DFT-r2SCAN predicts that Ti2MoWFe8 (P3m1, No. 156) (remark: another spin order may be lower) has a total magnetic moment of 15.06 μB/formula unit. vdW-DF-C09 predicts that Ba2FeNbO6 (P4/mmm, No. 123) (remark: other calculations of this phase find no net moment) has a total magnetic moment of 3.93 μB/formula unit. DFT-r2SCAN gives Ni8Pd (I4/mmm, No. 139) a total magnetic moment of 6.43 μB/formula unit. DFT-HSE06 predicts that α-Sr3(PO4)2 has a total magnetic moment of 0.00 μB/formula unit. DFT-r2SCAN gives Cs2NaMoF6 (P-6m2, No. 187) a total magnetic moment of 0.00 μB/formula unit. DFT-HSE06 predicts that Fe5Co (P-3m1, No. 164) has a total magnetic moment of 15.69 μB/formula unit. DFT-r2SCAN predicts that SrAu4Cd2 (I4/mmm, No. 139) has a total magnetic moment of 0.00 μB/formula unit. DFT-PBEsol gives Ni4Zn (R-3m, No. 166) (remark: doubtful; other calculations of this phase find no net moment) a total magnetic moment of 1.64 μB/formula unit. DFT-r2SCAN predicts that Ac3AlSe6 (Cmc21) has a total magnetic moment of 0.00 μB/formula unit. DFT-HSE06 gives Fe7Pd (Im-3m, No. 229) a total magnetic moment of 20.78 μB/formula unit. DFT-HSE06 predicts that BaCa7Ge16O40 (C2, No. 5) has a total magnetic moment of 0.00 μB/formula unit. DFT-r2SCAN gives antiperovskite Sc3InN a total magnetic moment of 0.00 μB/formula unit.